formula	symmetry	method	result
Y$_4$Sb$_2$AsS	P2/m, No. 10	r2SCAN+rVV10	E_above_hull 36 meV per atom; cohesion energy 5.36 eV atom⁻¹; density of states at the Fermi level 0.23 per eV per atom; bare Sommerfeld coefficient 4.40 mJ/(mol K²); ρ$_{calc}$ 5.63 g/cm^3; formation energy with SOC -1.719 eV atom⁻¹
Au$_7$Pt	Fm-3m, No. 225	DFT (r2SCAN)	E_above_hull 4 meV per atom; cohesion energy 3.70 eV atom⁻¹; density of states at the Fermi level 0.26 per eV per atom; bare Sommerfeld coefficient 4.96 mJ/(mol K²); ρ$_{calc}$ 19 g/cm^3; formation energy with SOC 0.004 eV atom⁻¹
Mn$_2$MgCsCl$_8$	P-3, No. 147	r2SCAN+U+rVV10	E_above_hull 110 meV per atom; density of states at the Fermi level 0.78 per eV per atom; bare Sommerfeld coefficient 22.0 mJ/(mol K²); ρ$_{calc}$ 2.92 g/cm^3
InAu$_2$Pt$_2$Ba$_7$	I4/mmm, No. 139	DFT (r2SCAN)	E_above_hull 87 meV per atom; cohesion energy 3.54 eV atom⁻¹; density of states at the Fermi level 0.72 per eV per atom; bare Sommerfeld coefficient 20.3 mJ/(mol K²); ρ$_{calc}$ 6.08 g/cm^3; formation energy with SOC -0.604 eV atom⁻¹
Zn$_3$AgCuLa	P-6m2, No. 187	DFT (r2SCAN)	E_above_hull 16 meV per atom; cohesion energy 2.81 eV atom⁻¹; density of states at the Fermi level 0.49 per eV per atom; bare Sommerfeld coefficient 6.90 mJ/(mol K²); ρ$_{calc}$ 7.76 g/cm^3
AlPd$_3$Sc$_4$	P4/mmm, No. 123	DFT (r2SCAN)	E_above_hull 15 meV per atom; cohesion energy 4.80 eV atom⁻¹; density of states at the Fermi level 0.61 per eV per atom; bare Sommerfeld coefficient 11.44 mJ/(mol K²); ρ$_{calc}$ 5.97 g/cm^3
Zn$_3$La$_4$Si$_5$	P-6m2, No. 187	DFT (r2SCAN)	E_above_hull 19 meV per atom; cohesion energy 4.37 eV atom⁻¹; density of states at the Fermi level 0.50 per eV per atom; bare Sommerfeld coefficient 14.2 mJ/(mol K²); ρ$_{calc}$ 5.55 g/cm^3
Ta$_3$ZrN$_6$	P2$_1$/m, No. 11	DFT (r2SCAN)	E_above_hull 27 meV per atom; cohesion energy 7.21 eV atom⁻¹; density of states at the Fermi level 0.17 per eV per atom; bare Sommerfeld coefficient 3.9 mJ/(mol K²); ρ$_{calc}$ 10.88 g/cm^3; formation energy with SOC -1.377 eV atom⁻¹
MnMg$_2$LiO$_4$	I-4m2, No. 119	r2SCAN+U	E_above_hull 44 meV per atom; density of states at the Fermi level 0.06 per eV per atom; bare Sommerfeld coefficient 1.20 mJ/(mol K²); ρ$_{calc}$ 4.02 g/cm^3
PuRhGa	P-62m	DFT (r2SCAN)	E_above_hull 0.0 meV per atom; cohesion energy 4.61 eV atom⁻¹; density of states at the Fermi level 1.06 per eV per atom; bare Sommerfeld coefficient 7.50 mJ/(mol K²); ρ$_{calc}$ 12.12 g/cm^3; formation energy with SOC -0.790 eV atom⁻¹
Ba5Ag2N2	C2/m	r2SCAN+rVV10	E_above_hull 84 meV per atom; cohesion energy 3.43 eV atom⁻¹; density of states at the Fermi level 0.24 per eV per atom; bare Sommerfeld coefficient 5.13 mJ/(mol K²); ρ$_{calc}$ 4.94 g/cm^3
Pt$_5$Ni$_2$V	Pbam, No. 55	DFT (r2SCAN)	E_above_hull 41 meV per atom; cohesion energy 5.59 eV atom⁻¹; density of states at the Fermi level 0.97 per eV per atom; bare Sommerfeld coefficient 18.40 mJ/(mol K²); ρ$_{calc}$ 17.04 g/cm^3; formation energy with SOC -0.281 eV atom⁻¹
GaY$_6$As$_2$Se$_3$	C2/m, No. 12	DFT (r2SCAN)	E_above_hull 16 meV per atom; cohesion energy 5.20 eV atom⁻¹; density of states at the Fermi level 0.26 per eV per atom; bare Sommerfeld coefficient 7.4 mJ/(mol K²); ρ$_{calc}$ 5.55 g/cm^3
W$_5$Ta$_3$	P4/mmm, No. 123	DFT (r2SCAN)	E_above_hull 0.0 meV per atom; cohesion energy 8.08 eV atom⁻¹; density of states at the Fermi level 0.42 per eV per atom; bare Sommerfeld coefficient 8.00 mJ/(mol K²); ρ$_{calc}$ 18.31 g/cm^3; formation energy with SOC -0.115 eV atom⁻¹
IrSn$_3$S$_8$	R-3m, No. 166	r2SCAN+rVV10	E_above_hull 43 meV per atom; cohesion energy 4.03 eV atom⁻¹; density of states at the Fermi level 0.69 per eV per atom; bare Sommerfeld coefficient 19.3 mJ/(mol K²); ρ$_{calc}$ 5.14 g/cm^3; formation energy with SOC -0.479 eV atom⁻¹
ZrTa4S8	P63/mmc	DFT (r2SCAN)	E_above_hull 0.0 meV per atom; cohesion energy 6.11 eV atom⁻¹; density of states at the Fermi level 0.08 per eV per atom; bare Sommerfeld coefficient 2.6 mJ/(mol K²); ρ$_{calc}$ 7.16 g/cm^3; formation energy with SOC -1.401 eV atom⁻¹
Rh$_4$CoSc$_5$	P4/mmm, No. 123	DFT (r2SCAN)	E_above_hull 0.0 meV per atom; cohesion energy 5.58 eV atom⁻¹; density of states at the Fermi level 0.26 per eV per atom; bare Sommerfeld coefficient 6.1 mJ/(mol K²); ρ$_{calc}$ 7.07 g/cm^3
Sc$_3$Ni$_2$B$_2$N$_3$	I4/mmm, No. 139	DFT (r2SCAN)	E_above_hull 27 meV per atom; cohesion energy 6.22 eV atom⁻¹; density of states at the Fermi level 0.31 per eV per atom; bare Sommerfeld coefficient 7.3 mJ/(mol K²); ρ$_{calc}$ 5.07 g/cm^3
Al$_2$AgBa	R-3m, No. 166	DFT (r2SCAN)	E_above_hull 62 meV per atom; cohesion energy 3.26 eV atom⁻¹; density of states at the Fermi level 0.43 per eV per atom; bare Sommerfeld coefficient 4.04 mJ/(mol K²); ρ$_{calc}$ 4.59 g/cm^3
SnCoFeHf	F-43m, No. 216	DFT (r2SCAN)	E_above_hull 76 meV per atom; cohesion energy 4.99 eV atom⁻¹; density of states at the Fermi level 0.30 per eV per atom; bare Sommerfeld coefficient 2.84 mJ/(mol K²); ρ$_{calc}$ 11.23 g/cm^3; formation energy with SOC -0.234 eV atom⁻¹
La2PdPt4Al3	P-4m2	DFT (r2SCAN)	E_above_hull 81 meV per atom; cohesion energy 5.65 eV atom⁻¹; density of states at the Fermi level 0.40 per eV per atom; bare Sommerfeld coefficient 9.3 mJ/(mol K²); ρ$_{calc}$ 10.66 g/cm^3; formation energy with SOC -1.087 eV atom⁻¹
La$_6$CO$_2$N$_2$	C2/m, No. 12	DFT (r2SCAN)	E_above_hull 39 meV per atom; cohesion energy 5.97 eV atom⁻¹; density of states at the Fermi level 0.38 per eV per atom; bare Sommerfeld coefficient 9.8 mJ/(mol K²); ρ$_{calc}$ 6.78 g/cm^3
CuRh$_3$B$_2$	Ibam, No. 72	DFT (r2SCAN)	E_above_hull 31 meV per atom; cohesion energy 5.72 eV atom⁻¹; density of states at the Fermi level 0.44 per eV per atom; bare Sommerfeld coefficient 6.30 mJ/(mol K²); ρ$_{calc}$ 9.51 g/cm^3
AlCu$_{11}$Y	C2/m, No. 12	DFT (r2SCAN)	E_above_hull 20 meV per atom; cohesion energy 4.02 eV atom⁻¹; density of states at the Fermi level 0.36 per eV per atom; bare Sommerfeld coefficient 10.9 mJ/(mol K²); ρ$_{calc}$ 7.93 g/cm^3